Calculations on monoclinic Ba2Mg2Sb3 in C2/m with r2SCAN+rVV10 yield a d_NN(Mg–Sb) of 2.82 Å, a nearest-neighbour spacing d(Sb–Sb) of 2.86 Å and a d_NN(Ba–Sb) of 3.47 Å.
Calculations on tetragonal LaSc5Ir4 in P4/mmm with r²SCAN yield a d_NN(Sc–Ir) of 2.74 Å and a nearest-neighbour spacing d(La–La) of 3.21 Å.
Calculations on Ba2Pd6GeTe in C2/m with r²SCAN yield a d_NN(Pd–Ge) of 2.46 Å, a d_NN(Pd–Te) of 2.68 Å and a d_NN(Ba–Pd) of 3.22 Å.
With r²SCAN, we obtain for orthorhombic LiB15 in Imma a nearest-neighbour spacing d(B–B) of 1.60 Å and a d_NN(Li–B) of 2.44 Å.
With r2SCAN+rVV10, we obtain for K2Sc2Sb2S in I4/mmm a d_NN(Sc–S) of 2.45 Å, a d_NN(Sc–Sb) of 3.11 Å and a d_NN(K–S) of 3.17 Å.
Calculations on tetragonal TaFe2Ni in P4/mmm with r²SCAN yield a nearest-neighbour spacing d(Fe–Fe) of 2.58 Å and a d_NN(Ta–Ni) of 2.58 Å.
Calculations on tetragonal K5ZnO2Te in P4/mmm with r2SCAN+rVV10 yield a d_NN(Zn–O) of 1.78 Å, a d_NN(K–O) of 2.70 Å and a d_NN(K–Te) of 3.61 Å.
With r2SCAN+U, we obtain for rhombohedral Mn7F16 in R-3 a d_NN(Mn–F) of 1.85 Å.
With r²SCAN, we obtain for monoclinic Cu5O4(PO4)2 in P21/c a d_NN(P–O) of 1.50 Å and a d_NN(Cu–O) of 1.83 Å.
Calculations on orthorhombic BaAg5Ga2 in Immm with r²SCAN yield a d_NN(Ag–Ga) of 2.61 Å and a d_NN(Ba–Ga) of 3.41 Å.
Calculations on TiV3Ru4 in Pmmm with r²SCAN yield a d_NN(V–Ru) of 2.58 Å and a d_NN(Ti–Ru) of 2.61 Å.
Calculations on Ba2RhSn2 in C2/m with r²SCAN yield a d_NN(Rh–Sn) of 2.70 Å, a d_NN(Ba–Sn) of 3.47 Å and a d_NN(Ba–Rh) of 3.48 Å.